Computed values

Calculations on antifluorite K$_{2}$ReCl$_{6}$ (Fm-3m, cubic) with r²SCAN+rVV10 yield a density of 3.45 g/cm³, a decomposition energy ΔE$_{d}$ (compound minus competing phases) of -108 meV atom⁻¹ and an atomization energy per atom of 3.60 eV/atom. Experimentally, it has a density of 3.34 g/cm³ (298 K).
With r²SCAN, we obtain for TiMn2Rh4Ge (P4/nmm) a density of 9.49 g/cm³, an atomization energy per atom of 5.27 eV/atom and an electronic density of states at the Fermi level N(E$_{F}$) of 0.258 per eV per atom.